Calculated properties

r²SCAN run on As2 Br1 Cl1 Mg2 S4 (No. 8) finished: theoretical density = 3.286 g cm⁻³, average nearest-neighbor distance = 2.392 Å, lattice parameter a = 12.67 Å, unit-cell parameter b = 3.643 Å, c = 9.677 Å, β angle of the conventional unit cell = 90.38 deg
r²SCAN run on a-Zr₄₁Be₂₃Ti₁₄Cu₁₂Ni₁₀ (remark: a learned potential made the glass) finished: mass per unit volume = 6.05 g cm⁻³
r²SCAN run on CdZnPb2As4 (I-4) finished: theoretical density = 6.545 g cm⁻³, average nearest-neighbor distance = 2.559 Å, lattice parameter a = 6.075 Å, c = 12.27 Å, average distance from the Cd site to its 4 nearest neighbors = 2.645 Å
r²SCAN run on Fe9AsTe7 (P4mm) finished: theoretical density = 5.97 g cm⁻³, ΔE vs. competing phases = 30 meV/atom, cohesive energy (E_coh) = 3.67 eV/atom
r²SCAN+rVV10 run on melt-quenched amorphous Si₁₆As₂₂Se₆₂ (remark: a learned potential made the glass) finished: density (d) = 3.825 g cm⁻³, tensile modulus = 13.454 GPa, mean coordination number ⟨r⟩ = 2.543, mean bond length ⟨d⟩ = 2.359 Å, formation energy = -0.223 eV/atom
r²SCAN run on C1 Ni4 Si7 (No. 215) finished: theoretical density = 4.93 g cm⁻³, ΔE vs. competing phases = 374 meV/atom, cohesive energy (E_coh) = 4.92 eV/atom, DOS(E_F) = 0.27 per eV per atom
r²SCAN+rVV10 run on Ba2PtZn (R3m) finished: theoretical density = 6.06 g cm⁻³
r²SCAN run on Cr1 Fe1 N4 Sc1 Y1 (No. 18) finished: theoretical density = 5.59 g cm⁻³, ΔE vs. competing phases = 121 meV/atom, cohesive energy (E_coh) = 5.61 eV/atom
r²SCAN run on CaAl2C2 (P63/mmc) finished: theoretical density = 3.02 g cm⁻³, ΔE vs. competing phases = 29 meV/atom, cohesive energy (E_coh) = 5.23 eV/atom
r²SCAN+rVV10 run on B3ON2H (Cm) finished: theoretical density = 1.93 g cm⁻³, ΔE vs. competing phases = 68 meV/atom, cohesive energy (E_coh) = 6.18 eV/atom
r²SCAN+rVV10 run on melt-quenched amorphous Sn₁₁Sb₁₉Te₆₄S₆ (remark: a learned potential made the glass) finished: density (d) = 5.804 g cm⁻³, tensile modulus = 23.039 GPa, mean coordination number ⟨r⟩ = 2.763, mean bond length ⟨d⟩ = 2.894 Å, formation energy = -0.026 eV/atom
r²SCAN run on Ba1 Ca1 O4 Si1 (No. 62) finished: theoretical density = 4.35 g cm⁻³, ΔE vs. competing phases = 24 meV/atom, cohesive energy (E_coh) = 6.16 eV/atom
r²SCAN+U run on Ca1 Cu1 Ge2 O6 (No. 15) finished: theoretical density = 4.79 g cm⁻³, ΔE vs. competing phases = 34 meV/atom
r²SCAN+rVV10 run on melt-quenched amorphous 44HfO₂·30.2ZrO₂·13.8Lu₂O₃·11.9Al₂O₃ (remark: a learned potential made the glass) finished: density (d) = 7.555 g cm⁻³, tensile modulus = 146.822 GPa, mean number of nearest neighbours around a cation = 6.121, mean bond length ⟨d⟩ = 2.103 Å, formation energy = -3.631 eV/atom
r²SCAN+D3(BJ) run on Co3 O8 Rh1 (No. 166) (remark: doubtful) finished: theoretical density = 5.521 g cm⁻³, average nearest-neighbor distance = 1.874 Å, lattice parameter a = 5.700 Å, c = 13.07 Å, average distance from Co to its 6 nearest neighbors = 1.868 Å, average distance from Rh to its 6 nearest neighbors = 1.950 Å
r²SCAN+U run on rhombohedral LaCoO₃ finished: theoretical density = 7.32 g cm⁻³, ΔE vs. competing phases = -27 meV/atom [experiment: density 7280 kg/m³ (298 K, from lattice constants)]